Q: What does hybrid DFT (HSE06) give for InO (I4/mmm)?
A: The Nv*K* for holes (HSE06) is 8.4, the minimum effective mass of holes over all directions at the HSE06 level is 0.13 m_e, the largest principal hole effective mass (HSE06) is 4.95 m_e, the minimum vertical separation between the two highest valence bands near the VBM (HSE06) is 1.82 eV, the assured p-type complexity factor at the HSE06 level is 8.4 and the assured hole density-of-states effective mass (HSE06) is 1.51 m_e.